First-principles data

r²SCAN+U gives CaCo2F6 (space group P-31m) a total magnetic moment per atom of 0.67 μB per atom.
DFT (r2SCAN) gives Pt3Rh (space group I4/mmm) an average spin moment per Rh atom including induced moments of 0.93 μ_B.
r²SCAN+rVV10 with HSE06 band edges gives a Mn-on-Al substitution in chalcopyrite silver aluminum ditelluride (defect formation energy minimized over growth conditions) (remark: further charges may be stable) an E_form at the VBM (q = -2) of 3.94 eV.
DFT (r2SCAN) predicts that the (10-10) surface plane of PtTmP (space group P-6m2) (Tm termination above Pt and, on the other side, P termination above Pt) has a γ_avg of 1.68 J/m^2 and a mean direction-averaged surface stress (tensile positive) of 3.0 N/m.
r²SCAN + SOC gives VKCl2F (space group P4/mmm) a magnetocrystalline anisotropy energy per unit volume of -0.017 MJ/m³ and a magnetic anisotropy energy (MAE) of -0.011 meV per magnetic atom.
DFT (r2SCAN) predicts that Au4AgGe (space group Amm2) has an interband ε_2 at 0.5 eV of 87, an interband ε_2 at 0.75 eV of 90, an interband ε_2 at 1 eV of 55, an interband ε_2 at 1.25 eV of 31, an interband ε_2 at 1.5 eV of 24 and an interband ε_2 at 2 eV of 15.
DFT (r2SCAN) predicts that tungstia (WO3) (space group P-42_1m) (remark: has imaginary modes; without LO-TO splitting) has an ω_max(Γ) of 1029 1/cm.
DFT (r2SCAN) gives PtAg3 (space group Pm-3m) an interband ε_2 at 0.5 eV of 14, an interband ε_2 at 0.75 eV of 15, an interband ε_2 at 1 eV of 9.9, an interband ε_2 at 1.25 eV of 10, an interband ε_2 at 1.5 eV of 15 and an interband ε_2 at 2 eV of 12.